Simulation summary

Formula, Space group, System, Theory, Sommerfeld coefficient γ [mJ/(mol K²)]
Rh2Ni3, -, "(0001) film, about 10 Å thick ({111} on the underlying cubic axes)", PBEsol+DMFT, 41.240
Ti5NbC2As2, Amm2, -, PBEsol+DMFT, 11.26
Ru2PtAl3, P4/mmm, at 10 GPa, PBEsol+DMFT, 5.208
nickel zinc arsenide NiZnAs, F-43m, -, PBEsol+DMFT, 3.282
titanium zinc nitride Ti3ZnN2, P6_3/mmc, -, PBEsol+DMFT, 6.522
ordered Ta0.5Nb0.5Zn2Tl, P4/mmm, periodic 2/2 multilayer, PBEsol+DMFT, 3.008
IrNi7, Fm-3m, -1.5% uniaxial strain along [001], PBEsol+DMFT, 80.24
intermetallic Ti3In2, R-3m, -, PBEsol+DMFT, 22.400
TaWMoP3, R3, -, PBEsol+DMFT, 7.242
fluorite-type nickel disilicide (NiSi2), -, -2.25% (110) biaxial strain, PBEsol+DMFT, 2.115
intermetallic ErFeGa5, P4/mmm, -, PBEsol+DMFT, 9.198
scandium cobalt silicide Sc2CoSi2, P4/mbm, "(100)-oriented surface, 6.1 Å thick layer", PBEsol+DMFT, 11.790